{"compound": "Hf9W4As", "space_group": "P63/mmc", "method": "r²SCAN", "computed energy band gap [eV]": 0.00}
{"compound": "hexagonal Cu2Ge", "space_group": "P-62m, No. 189", "method": "r²SCAN", "Cu–Ge nearest-neighbor distance [Å]": 2.45}
{"compound": "Zn2Sn2Sb3P", "space_group": "C2", "method": "HSE06 with spin–orbit coupling", "thermopower S (undoped, best-conducting direction, 300 K) [μV/K]": 25, "thermopower S (undoped, best-conducting direction, 600 K) [μV/K]": -40, "thermopower S (undoped, best-conducting direction, 900 K) [μV/K]": -52, "intrinsic thermopower along the second most conductive direction at 300 K [μV/K]": -357, "intrinsic thermopower along the second most conductive direction at 600 K [μV/K]": -211, "intrinsic thermopower along the second most conductive direction at 900 K [μV/K]": -153}
{"compound": "monoclinic In6GaTe4Se3", "space_group": "Cm, No. 8", "system": "S_Se defect (site 3 of 3), 1 of 9 replaced", "method": "r²SCAN", "density of states within about 0.4 eV of the Fermi energy [states/eV per atom]": 0.388}
{"compound": "rhombohedral ordered ZnTe0.5Se0.5", "space_group": "R3m, No. 160", "method": "r2SCAN+rVV10 and r2SCAN", "mean longitudinal optical phonon energy [meV]": 28}
{"compound": "Cu2Ga2Te3S", "space_group": "C2", "system": "holes", "method": "HSE06 with spin–orbit coupling", "(S²σ/τ)_max at T = 300 K [×10¹⁰ W/(m K² s)]": 5.8, "(S²σ/τ)_max at T = 600 K [×10¹⁰ W/(m K² s)]": 22, "(S²σ/τ)_max at T = 900 K [×10¹⁰ W/(m K² s)]": 44}
{"compound": "rhombohedral SrMnF6", "space_group": "R-3m, No. 166", "method": "r2SCAN+U", "electron band mass [m_e]": 3.70}
{"compound": "orthorhombic TaI2Br2", "space_group": "Immm, No. 71", "method": "r2SCAN+rVV10", "electron band mass [m_e]": 1.90}